According to r2SCAN, LaPt4Ga (#187) has a cell volume V (Z = 1) of 111.7 Å³. At the rev-vdW-DF2 level, L12 ZrRh3 (Pm-3m) shows a volume of the unit cell of 60.84 Å³ and a number of formula units Z of 1. At the r²SCAN+rVV10 level, CsThBrCl4 (#14) shows a unit-cell volume of 945.3 Å³, a number of formula units Z of 4 and a volume per atom of 33.76 Å³. At the CHGNet 0.3.0 (machine-learned potential) level, hexagonal ZnSe shows a volume of the conventional unit cell (4 atoms) of 94.87 Å³ and a volume per atom of 23.72 Å³.